Calculated properties

We ran the RPA on the spins' coupling (on r2SCAN+U's orbitals) on Bi4Fe3MnO12 in P1, no. 1 and found that its RPA ferromagnetic stabilization energy is -140 meV per magnetic atom.
We ran the RPA on the spins' coupling (on r2SCAN+U's orbitals) on AgGaMn2Te4 in C2, no. 5 and found that its RPA ferromagnetic stabilization energy is -254 meV per magnetic atom.
We ran the RPA on the spins' coupling (on r2SCAN+U's orbitals) on Fe4O7Sr in P-31c, no. 163 and found that its RPA ferromagnetic stabilization energy is -282 meV per magnetic atom.